Calculated properties

revPBE run on Zn2Mo3O8 [P63mc] finished: unit-cell volume = 300.0 Å³, number of formula units Z = 2
r2SCAN+U run on monoclinic Mg35Mn4GeO40 [Cm, monoclinic] finished: volume of the conventional unit cell = 1533 Å³, number of atoms in the cell = 160
LAK run on HfZrGe2 [P4/mmm] finished: unit cell volume (4 atoms) = 82.96 Å³, volume per atom = 20.74 Å³
DFT-PBE run on monoclinic CoNi3Si8 [C2/m, monoclinic] finished: volume of the conventional unit cell = 316.2 Å³, number of formula units Z = 2
DFT-PBEsol run on orthorhombic In4AlP2Sb3 [Imm2, orthorhombic] finished: conventional cell volume = 590.0 Å³, number of formula units Z = 2, volume per atom = 29.50 Å³
SOGGA11 run on orthorhombic VAsSiO [Pmma, orthorhombic] finished: unit cell volume (8 atoms) = 112.4 Å³, volume per atom = 14.05 Å³
DFT-r2SCAN run on rhombohedral MgBe5P4 [R3m, rhombohedral] finished: cell volume (hexagonal axes) = 414.6 Å³, number of atoms in the cell = 30, volume per atom = 13.82 Å³
LAK run on hexagonal HfNbB4 [P6/mmm, hexagonal] finished: unit cell volume (Z = 1) = 58.58 Å³
r2SCAN+rVV10 run on triclinic MnPd15Se32 [P1, triclinic] finished: conventional cell volume (48 atoms) = 1041 Å³
DFT-PBEsol run on hexagonal Co4PtNi [P-6m2, hexagonal] finished: unit cell volume (Z = 1) = 68.78 Å³
r2SCAN+rVV10 run on monoclinic XeIBr [P21/c, monoclinic] finished: unit cell volume (Z = 4) = 560.5 Å³
DFT (LDA) run on tetragonal BiSO [I4/mmm, tetragonal] finished: volume of the unit cell = 218.8 Å³, number of formula units Z = 4, volume per atom = 18.24 Å³
DFT (LDA) run on Cs2SnBrCl3I2 [Fmm2] finished: cell volume V (Z = 4) = 1194 Å³
DFT-PBEsol run on monoclinic ZrSi3C2Ge2 [Cm, monoclinic] finished: cell volume V = 234.8 Å³, number of formula units Z = 2
DFT-PBEsol run on NaSbTe2 [C2/c] finished: conventional cell volume (Z = 4) = 494.6 Å³
DFT-PBEsol run on tetragonal NpPt2Ge2 [I4/mmm, tetragonal] (remark: not the ground state) finished: volume of the conventional unit cell (Z = 2) = 178.0 Å³, volume per atom = 17.80 Å³
DFT-r2SCAN run on tetragonal Cs4MgZn5Te8 [P-42m, tetragonal] finished: unit cell volume (18 atoms) = 628.9 Å³
MACE-MPA-0 (machine-learned potential) run on rhombohedral Ge2SiC [R3m, rhombohedral] finished: volume of the unit cell (hexagonal axes, 12 atoms) = 191.5 Å³, volume per atom = 15.96 Å³
DFT-r2SCAN run on TiFeSi [Pnma] finished: conventional cell volume (Z = 4) = 160.8 Å³
DFT-PBEsol run on rhombohedral InGaO3 [R32, rhombohedral] finished: unit cell volume (hexagonal axes, 30 atoms) = 335.5 Å³
DFT-r2SCAN run on antiperovskite Sc3InN [Pm-3m] finished: unit cell volume = 88.35 Å³, number of formula units Z = 1, volume per atom = 17.67 Å³
PBE0 run on rhombohedral Na2Sr2NCl3 [R-3m, rhombohedral] finished: unit cell volume (hexagonal axes, Z = 3) = 542.6 Å³, volume per atom = 22.61 Å³
r2SCAN+rVV10 run on rhombohedral Sn2AsTe [R-3m, rhombohedral] finished: unit cell volume (hexagonal axes) = 325.2 Å³, number of formula units Z = 3
DFT-r2SCAN run on rhombohedral In7Te10 [R32, rhombohedral] finished: unit cell volume (hexagonal axes) = 3877 Å³, number of formula units Z = 6, volume per atom = 38.01 Å³
DFT-r2SCAN run on hexagonal Nb7Fe6B8 [P6/m, hexagonal] finished: unit cell volume = 228.9 Å³, number of formula units Z = 1
DFT-r2SCAN run on Mg2Zr7 [P-31m] finished: unit cell volume = 210.8 Å³, number of formula units Z = 1
DFT-PBE run on LaScSi [I4/mmm] finished: volume of the unit cell (12 atoms) = 307.1 Å³
DFT-r2SCAN run on LuRu2 [P63/mmc] finished: cell volume V = 203.9 Å³, number of atoms in the cell = 12
PBE+D3(BJ) run on monoclinic Bi2InSbTe6 [Pm, monoclinic] finished: volume of the unit cell (Z = 1) = 322.2 Å³
r2SCAN+D4 run on Gd-211 (Gd-211) finished: volume of the unit cell (Z = 4) = 504.4 Å³
DFT-r2SCAN run on tetragonal IrRhZnAl [P42/mmc, tetragonal] finished: cell volume = 106.7 Å³, number of atoms in the cell = 8
DFT-PBE run on 4H-Au [P63/mmc] finished: unit cell volume (4 atoms) = 71.82 Å³